Computed values

According to r2SCAN+rVV10, ZnGeSe2 (R3m, rhombohedral) has an energy above the hull (EAH) of 102 meV/atom, a cohesive energy (E_coh) of 3.22 eV/atom and a volumetric mass density of 5.20 g/cm3.
At the DFT (r2SCAN) level, Pm3Sm5N8 (R-3m) shows a ΔE(VB1–VB2) of 0.00 eV.
According to r2SCAN+U, MoSr3NaO6 (C2/c, monoclinic) has a number of 4d electrons per molybdenum atom in filled states of 3.5, a VBM-referenced center of mass of the occupied Mo 4d partial DOS of -4.89 eV, a number of 2p electrons per oxygen atom in filled states of 5.2 and a VBM-referenced center of mass of the occupied O 2p partial DOS of -3.30 eV.
According to r2SCAN+rVV10, K3MgIn3Cl8 (R-3m) has a Vzz(K) of 1.54 ×10²¹ V/m², a K-site field-gradient asymmetry parameter of 0.52, a magnitude of the K quadrupole coupling constant of 2.25 MHz, a highest K NQR frequency of 1.17 MHz, a Vzz(Mg) of -0.025 ×10²¹ V/m² and a Mg-site field-gradient asymmetry parameter of 0.00.
At the r2SCAN + SOC level, holes in CaAlO4B (Ccc2, orthorhombic) (remark: The holes are so heavy that they may hop rather than move in bands, which the calculation assumes) shows a thermopower at 900 K for a doping level of 1e+18 cm⁻³ of 874 μV K⁻¹, a thermopower at 900 K for a doping level of 1e+19 cm⁻³ of 675 μV K⁻¹, a thermopower at 900 K for a doping level of 1e+20 cm⁻³ of 477 μV K⁻¹ and a thermopower at 900 K for a doping level of 1e+21 cm⁻³ of 282 μV K⁻¹.
According to r2SCAN+rVV10, Mn2Na3Se4 (C2/c, monoclinic) has an effective mass of holes at 15° to the a-axis of 7.2 m0, a hole effective mass at 15 degrees from the direction perpendicular to the ab plane of 9.7 m0 and a hole effective mass along the b axis of 9.9 m0.
At the rVV10 level, TiSTe (P-6m2, hexagonal) (under 3 GPa pressure) shows a volume of 21.9 Å³/atom.
At the DFT (r2SCAN) level, In4RhNiBa2 (Amm2, orthorhombic) shows a plasma frequency ωp of 3.60 eV, an rms band velocity at the Fermi level of 5.04 ×10⁵ m/s, a λ × ρ0 of 20.1 ×10⁻¹⁶ Ω m², a plasma frequency along the direction where it is lowest of 3.39 eV, a maximum Drude plasma frequency of 3.90 eV and a ρλ along the most favorable axis of 17.1 ×10⁻¹⁶ Ω m².